r²SCAN+rVV10 predicts that Sr$_{3}$CaTe$_{4}$ [Cmmm] has a G of 24.1 GPa, an elastic modulus (E) of 59.6 GPa, a Poisson's ratio (μ) of 0.24, a D$_{calc}$ of 4.72 g/cm³, a B of 37.8 GPa and a Ranganathan–Ostoja-Starzewski anisotropy index of 0.89.
r2SCAN gives Li$_{2}$AuTl [F-43m] a G of 13.7 GPa, an elastic modulus (E) of 38.0 GPa, a Poisson's ratio (μ) of 0.38, a D$_{calc}$ of 9.66 g/cm³, a B of 54.4 GPa and a Ranganathan–Ostoja-Starzewski anisotropy index of 10.